DFT results

In substituting for Ge (next to 3 Ge, 5 Mo and 2 Si) in Mo3Ge4Si2 in C2/m (1 in 12) was studied in r2SCAN+SOC (remark: doubtful: it includes the strain energy of another functional's geometry), where its energy of substitution equals 1.05 eV. C15 KBi$_{2}$ was studied in r2SCAN+rVV10 (remark: without LO-TO splitting), where its highest-frequency Γ mode without LO–TO splitting equals 100 cm⁻¹. Within SevenNet-l3i5 (machine-learned potential), HfNb$_{3}$CN$_{3}$ in No. 156 is found to have a lowest zone-center optical phonon frequency (negative if imaginary) of 91.16 cm⁻¹. the intermetallic ZrVFe(102) surface in No. 38 was studied in DFT (r2SCAN), where its E$_{surf}$ equals 2.39 J/m². Within DFT (r2SCAN), intermetallic Y$_{2}$RhPt$_{9}$ in No. 123 is found to have a n(Y 4d) per atom summed over filled states of 2.2, a normalized first moment of the occupied Y 4d projected density of states about E$_{F}$ of -3.55 eV, a n(Rh 4d) per atom summed over filled states of 8.2, a normalized first moment of the occupied Rh 4d projected density of states about E$_{F}$ of -2.63 eV, a n(Pt 5d) per atom summed over filled states of 9.0 and a normalized first moment of the occupied Pt 5d projected density of states about E$_{F}$ of -3.23 eV. A neutral oxygen-site vacancy in zinc gallium oxide Zn$_{3}$Ga$_{3}$O$_{8}$ in No. 166 was studied in DFT (r2SCAN), where its ΔM$_{tot}$ per vacancy equals -2.03 Bohr magnetons. Pb2ZnO2Br2 in C2/m was studied in r2SCAN+rVV10, where its m*$_{DOS}$,h equals 0.94 m_e, its effective DOS N$_{v}$ (T = 300 K) equals 2.3e+19 cm^-3 and its energy spacing of the two uppermost valence bands equals 0.57 eV. Electrons in TbS2 in P21/c was studied in r2SCAN + SOC (remark: The undoped crystal's own electrons and holes change the coefficient by 10 μV/K or more up to 10¹⁸ per cm³ at 600 K and up to 10¹⁹ at 900 K, and the second set's often at heavier doping and lower temperature too. Those values hang on the gap, and on giving electrons and holes the same relaxation time. r2SCAN usually makes a gap too narrow. In the DFT code and without spin-orbit coupling, HSE06 gives these bands a gap of 1.06 eV), where its (S²σ/τ)_max at T = 300 K equals 2.7 ×10¹⁰ W/(m K² s), its (S²σ/τ)_max at T = 600 K equals 7.3 ×10¹⁰ W/(m K² s) and its (S²σ/τ)_max at T = 900 K equals 13 ×10¹⁰ W/(m K² s). the lanthanum aluminum nitride LaAlN$_{2}$ in No. 122 was studied in DFT (r2SCAN), where its volumetric mass density equals 5.71 g cm⁻³, its E$_{hull}$ (compound itself excluded from the hull) equals 170 meV atom⁻¹ and its cohesive energy E$_{c}$ equals 5.70 eV/atom. D024 TiNi$_{3}$ was studied in DFT (r2SCAN), where its one-dimensional r.m.s. amplitude of vibration of titanium atoms at 0 K equals 0.041 Å and its one-dimensional r.m.s. amplitude of vibration of nickel atoms at 0 K equals 0.039 Å. Within r2SCAN+rVV10, the europium thorium arsenide EuTh$_{4}$As$_{5}$ in No. 12 is found to have a nearest-neighbour bond length d(Th–As) of 2.98 Å and a nearest-neighbour bond length d(Eu–As) of 3.02 Å. Within DFT (r2SCAN), Zr3N2 in R-3m is found to have a lowest zone-center optical phonon frequency (negative if imaginary) of 101.0 cm⁻¹. Within r2SCAN+U, a (100)-oriented surface of calcium manganese fluoride CaMnF$_{6}$ in No. 225 (outermost layer F, subsurface CaMnF$_{4}$) is found to have a shift of the outer F atoms toward the vacuum, relative to the slab midplane of 0.02 Å. C$_{3}$H$_{9}$ClN$_{2}$O$_{2}$ in No. 4 was studied in r2SCAN+rVV10, where its theoretical volume deformation potential of the minimum direct band gap equals 0.28 eV and its bulk modulus under hydrostatic loading equals 18.3 GPa. La3NiAl4 in Pmmn was studied in DFT (r2SCAN), where its volume equals 24.4 Å³ per atom. the osmium oxide OsO$_{3}$ in No. 191 was studied in HISS, where its DOS within ~0.2 eV of E$_{F}$ equals 0.237 states/eV per atom and its average Fermi velocity equals 7.872 10⁵ m/s. Within DFT (r2SCAN), intermetallic WIr$_{8}$Tl in No. 63 is found to have an enthalpy of formation of -0.08 eV/atom. Hg$_{2}$GeSe$_{4}$ in No. 7 was studied in a fit to the RPA's screening (on r2SCAN's bands), where its range-separation parameter of the model dielectric function equals 1.20 Å⁻¹. MgFe2O4 in Imma was studied in PBE+D3 (remark: D3 may have made this false), where its net magnetization equals 0.01 μ_B/atom. Experimentally, MgFe2O4 (spinel, Fd-3m) has a saturation moment per atom of 0.157 μB (0 K). Within r2SCAN + SOC, PbCuScSe2S in Cmcm is found to have a SOC-corrected r2SCAN band gap of 1.02 eV. Holes in NH$_{4}$Al(CO$_{3}$)(OH)$_{2}$ in No. 62 was studied in HSE06 + SOC, where its (S²σ/τ)_max at T = 300 K equals 7.7 ×10¹⁰ W/(m K² s), its (S²σ/τ)_max at T = 600 K equals 10 ×10¹⁰ W/(m K² s) and its (S²σ/τ)_max at T = 900 K equals 9.8 ×10¹⁰ W/(m K² s). Within DFT (r2SCAN), intermetallic ScMg$_{2}$Zr$_{2}$ in No. 139 is found to have a reflectance dip wavelength of 410 nm and a reflectivity at the bottom of the spectral dip of 54 %. Within r2SCAN's bands fitted to HSE06's (with spin-orbit coupling), RhSbTe in No. 198 (temperature: 600, bands: hse06, carriers: electrons, doping: 19) is found to have a bandgap of the input band structure (HSE06 with SOC) of 0.72 eV. Within DFT (r2SCAN), ThOs2Si2 in I4/mmm is found to have an a-axis resistivity at 300 K of 33 micro-ohm cm and a resistivity ρ$_{c}$ at T = 300 K of 14 micro-ohm cm.